DFT results

Formula; Symmetry; Case; Method; Phonon frequency at 50% of cumulative κ_lat (grain size 100 nm) [cm^-1]; Phonon frequency at 90% of cumulative κ_lat (grain size 100 nm) [cm^-1]
In2Ga3As3S3; Pmm2; at 600 K; r2SCAN+rVV10; 58; 146
BaPtO₃; No. 186; at 600 K; r²SCAN; 168; 317
MoPO4; Cmcm; at 600 K; r2SCAN+U; 105; 242
In2GeSe; I-42d; at 300 K; r2SCAN+rVV10; 45; 100
Gd₃WO₆(BO₃); No. 173; at 600 K; r²SCAN; 52; 254
Mn₂P₂S₇; No. 5; at 600 K; r²SCAN; 36; 106
SnTaO₃; No. 5; at 600 K; r²SCAN; 52; 244
GdCr3(BO3)4; R32; at 600 K; r2SCAN+U; 117; 306
BaSr₂Te₃; No. 164; at 300 K; r2SCAN+rVV10; 62; 92
SnP₂Se₆; No. 146; at 300 K; r2SCAN+rVV10; 37; 104
ordered Sn₀.₅Ge₀.₅Se; No. 31; at 600 K; r2SCAN+rVV10; 47; 106
ZnNi₄O₅; No. 12; at 300 K; r2SCAN+U; 119; 281
LaUO₂Cl₂; No. 99; at 300 K; r2SCAN+U; 76; 361
TaVO₄; No. 13; at 600 K; r2SCAN+U; 93; 338
BaTm₂Se₄; No. 62; at 300 K; r2SCAN+rVV10; 51; 106
Sm₂Ta₂O₇Cl₂; No. 12; at 600 K; r²SCAN; 80; 373